PbBAsO5 (No. 144) (absolute temperature 300 K) was studied in r2SCAN, where its isotopically pure κph equals 1.2 W/m-K, its κL at 100 nm grain size equals 1.1 W/m-K and its constant-volume volumetric heat capacity ρc_v equals 2.18 MJ/(m³ K).